Calculated properties

* ZnMn2GeO6 (R3): r²SCAN+U and HSE06 highest thickness-shear piezoelectric coupling K² 2.3 %, highest transverse thin-film piezoelectric coefficient e31,f 0.60 C/m², highest piezoelectric harvester figure of merit 2.8 GPa
* CaCrNpO6 (C2/c): DFT (r2SCAN) E_form -2.83 eV atom⁻¹
* Mo(110) on top of cubic CdSe(110), lattice match 3: r²SCAN+rVV10 shortest nearest-neighbour distance across the interface 2.51 Å, interface dipole 0.422 eV
* Ca2Ni12P7 (P-6): DFT (r2SCAN) ΔSC 0.21 meV, relative width of the superconducting gap distribution 23 %, London penetration depth λL 96 nm, superconducting coherence length 130 nm, electronic specific heat coefficient γ including electron-phonon enhancement 53 mJ/(K² mol of formula units), Fermi-level density of states g(EF) summed over spin 0.71 per eV per atom